Simulation summary

According to HSE06 + SOC, the interface of InP with In₀.₈₁₂₅Al₀.₁₈₇₅As₀.₁₂₅P₀.₈₇₅, strained to InP (001) has a CBO (second layer − the first layer) of 0.194 eV, a VBO (first layer − the second layer) of -0.005 eV, a calculated energy gap of the first layer of 1.384 eV and a calculated energy gap of the second layer of 1.573 eV.
At the PET-MAD-S 1.6 (machine-learned potential) level, tetragonal Sr₂Pd₃CdBi₄ (P4̄m2) shows a lowest zone-center optical phonon frequency (negative if imaginary) of -34.13 1/cm.
According to r²SCAN with HSE06 band edges, v_O in rhombohedral MoTeO₆ (R3̄) (remark: further charges may be stable) has a no-phonon line energy for hole trapping by the defect in charge state 0 of 1.44 eV, a relaxation energy for hole capture in charge state 0 of 0.77 eV, a classical hole capture barrier (q = 0) of 0.15 eV and a PL band maximum ħω_max for radiative capture of a VBM hole in charge state 0 of 0.67 eV.
According to r²SCAN+rVV10, Cu2MoS4 (P-42m) (at 600 K) has a frequency ω at which the normalized cumulative κL reaches 50% of 52 1/cm and a frequency ω at which the normalized cumulative κL reaches 90% of 128 1/cm.
At the r2SCAN level, orthorhombic Nb₃V₃Rh₂ (Pmm2) shows a 4d-projected electron count per Nb site in the occupied bands of 4.3, a centre of gravity of the occupied Nb 4d states with respect to the Fermi energy of -2.46 eV, a 3d-projected electron count per V site in the occupied bands of 3.8, a centre of gravity of the occupied V 3d states with respect to the Fermi energy of -1.67 eV, a 4d-projected electron count per Rh site in the occupied bands of 8.1 and a centre of gravity of the occupied Rh 4d states with respect to the Fermi energy of -3.48 eV.
At the r²SCAN+rVV10 and r²SCAN level, C3H5CdNO2S (P212121) (remark: signs depend on the cell's orientation) shows a piezoelectric constant d14 of 7.1 pC/N, a piezoelectric constant d25 of -1.0 pC/N and a piezoelectric constant d36 of 2.1 pC/N.
At the HSE06 level, the La_Zr–Ge_Zr center in monoclinic zirconia (P2₁/c) (remark: the host may rearrange around La_Zr(+1)) shows an association energy (energy released on pairing) for Ge_Zr[1+] + La_Zr[1+] → (Ge_Zr-La_Zr)[2+] of 0.61 eV.
According to r2SCAN, a self-trapped electron polaron in tetragonal Ca₂Mg₂GeSi (P4mm) (remark: no self-trapped carrier was found) has a polaron stabilization energy of 0.00 eV.